Computed values

| formula | symmetry | system | method | remark | result |
|---|---|---|---|---|---|
| amorphous Cu–Y–Al–Si (56 at.% Cu, 21 at.% Y, 8 at.% Al and 15 at.% Si) | - | - | DFT-r2SCAN | a learned potential made the glass | ρ (Kubo-Greenwood, 300 K) 182 micro-ohm cm |
| tetragonal AgMoPt2 | No. 123 | - | RPA@PBEsol | doubtful: it includes the strain energy of another functional's geometry | E_form -0.2 eV atom⁻¹ |
| TiS | I41md | (100) surface, 11.2 Å film | rev-vdW-DF2 | - | surface ionization potential (IP) 4.7 eV |
| tetragonal Ba5OSb2Se | No. 123 | - | DFT-PBEsol | - | VRH shear modulus G 21.42 GPa; Young's modulus (Voigt–Reuss–Hill average) 54.06 GPa; elastic stiffness constant C11 73.19 GPa; elastic stiffness constant C12 20.20 GPa; elastic stiffness constant C13 20.67 GPa |
| zinc oxide (10-10)/zinc orthostannate (101) [spinel (111)] interface | - | - | r2SCAN+rVV10 with HSE06 band edges | - | valence band offset ΔE_v (positive if lower in the substrate) 0.77 eV; conduction band offset ΔE_c (positive if lower in the substrate) 0.47 eV |
| tetragonal BaCa8Mg4 | No. 139 | - | DFT-r2SCAN | - | Pugh's ductility index (B/G) 2.38; longitudinal acoustic velocity 4.12 km s⁻¹; S-wave velocity V_S 2.14 km s⁻¹; Debye sound velocity v_D 2.39 km s⁻¹; θ_Debye 212 K; κ_ph,min 0.41 W m-1 K-1 |
| rhombohedral Br6Rb3Sc | No. 148 | - | HSE06+BSE | - | ground-state direct-exciton binding energy 1.942 eV; first bright exciton energy E_X 3.330 eV; n at 589 nm including e–h interaction 1.909 |
| cubic calcium nitride | No. 206 | - | r2SCAN+rVV10 | - | bulk elastic modulus 74 GPa |